With PBEsol, harmonic, we obtain for strontium lanthanum nitride (Sr2LaN2) (space group P-3m1) a PBEsol frequency of the lowest zone-center optical mode (imaginary given as negative) of -50 cm^-1, a PBEsol wavenumber of the highest mode at q = 0 with no LO-TO correction of 446 cm^-1, a PBEsol-calculated frequency of the lowest-lying cell-doubling phonon (negative for an unstable mode) of -50 cm^-1, a GGA-PBEsol frequency of the leading phonon instability (negative, 0 if absent) of -50 cm^-1 and a highest phonon frequency calculated with PBEsol of 447 cm^-1. Calculations on AcOI (space group P4/nmm) with HSE06 hybrid DFT yield a calculated E_gap of 4.80 eV.